RbTlRhF6 (P312, #149)
functional: r2SCAN meta-GGA
distance between the nearest rhodium and fluorine atoms: 1.94 Å
distance between the nearest thallium and fluorine atoms: 2.59 Å
distance between the nearest rubidium and fluorine atoms: 2.83 Å

Nb4SiB (P4/mcc)
functional: r2SCAN meta-GGA
distance between the nearest niobium and boron atoms: 2.45 Å
d_NN(Si–Si): 2.51 Å

CaIn2Te4 (I422)
functional: r²SCAN+rVV10
distance between the nearest indium and tellurium atoms: 2.81 Å
distance between the nearest calcium and tellurium atoms: 3.46 Å

MgNiGa2 (Cmcm, #63)
functional: r2SCAN meta-GGA
distance between the nearest nickel and gallium atoms: 2.44 Å
distance between the nearest magnesium and nickel atoms: 2.59 Å

Ag2Zn7 (Cmcm, #63)
functional: r2SCAN meta-GGA
d_NN(Zn–Zn): 2.67 Å
distance between the nearest silver and zinc atoms: 2.71 Å

C16H18O6 (P-1, #2)
functional: r²SCAN+rVV10
distance between the nearest hydrogen and oxygen atoms: 1.00 Å
distance between the nearest carbon and hydrogen atoms: 1.08 Å
distance between the nearest carbon and oxygen atoms: 1.24 Å
d_NN(C–C): 1.37 Å

PdAu (Pmma)
functional: r2SCAN meta-GGA
distance between the nearest palladium and gold atoms: 2.80 Å

ordered LaGa2.5Al1.5 (Ibam, #72)
functional: r2SCAN meta-GGA
distance between the nearest gallium and aluminum atoms: 2.51 Å
d_NN(Ga–Ga): 2.61 Å
distance between the nearest lanthanum and gallium atoms: 3.30 Å

In3Sn2Bi2 (Immm, #71)
functional: r²SCAN+rVV10
d_NN(Sn–Sn): 3.03 Å
distance between the nearest tin and bismuth atoms: 3.24 Å
d_NN(In–In): 3.28 Å

SrCm2O4 (Cmcm)
functional: r2SCAN meta-GGA
Cm–O nearest-neighbor distance: 2.27 Å
distance between the nearest strontium and oxygen atoms: 2.45 Å

C10H8N4O14SYb2 (C2/c, #15)
functional: r²SCAN+rVV10
distance between the nearest ytterbium and oxygen atoms: 2.24 Å

MgMn2Pd5 (I4/mmm, #139)
functional: r2SCAN meta-GGA
distance between the nearest manganese and palladium atoms: 2.66 Å
distance between the nearest magnesium and palladium atoms: 2.79 Å
d_NN(Pd–Pd): 2.79 Å

Sc2ZrRh5Ge2 (P4/mbm, #127)
functional: r2SCAN meta-GGA
distance between the nearest rhodium and germanium atoms: 2.45 Å
distance between the nearest scandium and germanium atoms: 2.71 Å
distance between the nearest zirconium and rhodium atoms: 2.76 Å

La8Rh5Cu (I-4, #82)
functional: r2SCAN meta-GGA
distance between the nearest lanthanum and rhodium atoms: 2.80 Å
distance between the nearest lanthanum and copper atoms: 2.94 Å

Y2PtCu (Pmc21, #26)
functional: r2SCAN meta-GGA
distance between the nearest platinum and copper atoms: 2.72 Å
distance between the nearest yttrium and platinum atoms: 2.91 Å
distance between the nearest yttrium and copper atoms: 2.93 Å

RbSn4S8 (C2/m, #12)
functional: r²SCAN+rVV10
distance between the nearest tin and sulfur atoms: 2.58 Å
distance between the nearest rubidium and sulfur atoms: 3.37 Å